DFT results

| compound | space group | method | result |
|---|---|---|---|
| Al₃GaP₄ | P2₁/c | r2SCAN+rVV10 | cell volume V (32 atoms) 662.7 Å³ |
| AlAgCa₂S₄ | I-42m | r²SCAN | cell volume V (16 atoms) 415.3 Å³ |
| NiTa2Se2S3 | C2/m | r2SCAN+rVV10 | cell volume V 595.2 Å³; number of formula units Z 4; volume per atom 18.60 Å³ |
| Ca₄SiIBr₃ | P-43m | PET-OMat-S (machine-learned potential) | cell volume V 345.7 Å³; number of formula units Z 1; volume per atom 38.41 Å³ |